When KYB12 [No. 225] is calculated with r²SCAN, the cell volume is 570.6 Å³ and the number of formula units Z is 4.

We ran r²SCAN on NaAlP2S6 [No. 43] and found that its volume of the conventional unit cell (Z = 8) is 1886 Å³.

We ran PET-OMat-S (machine-learned potential) on YNi4SnAl2 [No. 12] and found that its volume of the conventional unit cell (16 atoms) is 252.0 Å³.

We ran PET-OMat-S (machine-learned potential) on Pt3Zn3Sn2 [No. 187] and found that its unit cell volume is 138.4 Å³ and its number of atoms in the cell is 8.

When Sn2Pb4C3Ge3 [P3m1] is calculated with PET-MAD-S 1.6 (machine-learned potential) (remark: doubtful: it relaxed to a cell whose proportions differ from the given one's by over 8%), the unit cell volume is 282.1 Å³, the number of atoms in the cell is 12 and the volume per atom is 23.50 Å³.

When Ge7Sb [No. 160] is calculated with r²SCAN, the conventional cell volume (hexagonal axes) is 493.7 Å³ and the number of atoms in the cell is 24.

We ran SevenNet-l3i5 (machine-learned potential) on NiAs-type CrTe [P63/mmc] and found that its unit cell volume (Z = 2) is 93.25 Å³.

We ran LDA on ScGe2SbTe5 [No. 156] and found that its unit cell volume (9 atoms) is 252.8 Å³ and its volume per atom is 28.09 Å³.

We ran MS2 on tetragonal rutile tin dioxide and found that its unit cell volume is 72.75 Å³ and its number of formula units Z is 2.

When PdZnPb8 [No. 21] is calculated with PET-OMAD-S (machine-learned potential), the cell volume V is 552.5 Å³, the number of formula units Z is 2 and the volume per atom is 27.63 Å³.

When BaLa2O4 [No. 227] is calculated with r²SCAN, the cell volume (56 atoms) is 1155 Å³.

When ZrCo2Si2 [No. 139] is calculated with GGA-PBEsol, the conventional cell volume (10 atoms) is 131.4 Å³.